DFT results

Cs4CrSiP4 (P2/m) by r2SCAN+rVV10 → net moment per formula unit 0.00 μB
Cr4GeSiC2 (P-6m2) by r2SCAN meta-GGA → net moment per formula unit 1.55 μB
MnFeCo6 intermetallic (P4/mmm) by DFT-LDA → net moment per formula unit 5.30 μB
Ba6LaY(BO3)6 (R-3) by r2SCAN meta-GGA → net moment per formula unit 0.00 μB
CdIn2SiP4 (I-42m) by HSE06 hybrid DFT → net moment per formula unit 0.00 μB
SmTmBC2 (I4mm) by r2SCAN meta-GGA (remark: 4f moments left out) → net moment per formula unit 0.00 μB
strontium iron hafnium oxide SrFe2HfO6 (R32) by DFT-LDA (remark: another spin order may be lower) → net moment per formula unit 6.82 μB
MnNi7 intermetallic (Im-3m) by HSE06 hybrid DFT (remark: another spin order may be lower) → net moment per formula unit 10.78 μB
nickel aluminum silicide Ni2AlSi3 (I-42d) by r2SCAN meta-GGA → net moment per formula unit 0.00 μB
wurtzite InP (P63mc) by r2SCAN+rVV10 → net moment per formula unit 0.00 μB
barium vanadium oxide Ba2VO4 (I4/mmm) by r2SCAN+rVV10 (remark: other calculations of this phase find no net moment) → net moment per formula unit 1.00 μB
gallium niobium oxide GaNbO4 (Cm) by r2SCAN+U → net moment per formula unit 0.00 μB